At the r²SCAN+rVV10 and r²SCAN level, tetragonal AgAlSe2 (space group P-4m2) shows a largest longitudinal e of 0.16 C/m², a largest longitudinal d of 4.0 pC/N, a largest shear d of 8.3 pC/N, a size of hydrostatic d of 0.0 pC/N, a largest longitudinal g of 54.0 mV m/N and a largest thickness coupling k2 of 0.4 %. According to r²SCAN+rVV10 and r²SCAN, trigonal WMoTe3Se (space group P3m1) has a largest longitudinal e of 0.02 C/m², a largest longitudinal d of 0.2 pC/N, a largest shear d of 0.3 pC/N, a size of hydrostatic d of 0.1 pC/N, a largest longitudinal g of 1.4 mV m/N and a largest thickness coupling k2 of 0.0 %. According to r2SCAN, tetragonal PbZrO4 (space group I41md) has a largest longitudinal e of 0.39 C/m², a largest longitudinal d of 1.7 pC/N, a largest shear d of 2.0 pC/N, a size of hydrostatic d of 0.4 pC/N, a largest longitudinal g of 8.5 mV m/N and a largest thickness coupling k2 of 0.2 %.